Computed values

AMSET without the carriers' screening of phonons (r2SCAN's bands fitted to HSE06's, with spin-orbit coupling) run on SbSe2 in No. 36 finished: share of polar phonons in the pure crystal's scattering of holes at 600 K = 94 %, ratio of the best axis's peak power factor with holes at 600 K by AMSET to the worst axis's at that doping = 2.2, peak power factor with holes at 600 K by AMSET along the best axis = 14.8 μW/(cm K²), conductivity with 10¹⁹ holes per cm³ at 600 K by AMSET = 29 S/cm, mobility with 10¹⁹ holes per cm³ at 600 K by AMSET = 18 cm²/(V s)